Calculated properties

Calculations on Heusler LuCu2In with r²SCAN yield a mean Bader basin volume (Lu) of 14.3 Å³, a mean Bader basin volume (Cu) of 16.8 Å³ and a mean Bader basin volume (In) of 20.6 Å³.
With r²SCAN, we obtain for Y5RhSe4 in I4/mmm a mean Bader basin volume (Y) of 16.1 Å³, a mean Bader basin volume (Rh) of 33.0 Å³ and a mean Bader basin volume (Se) of 31.6 Å³.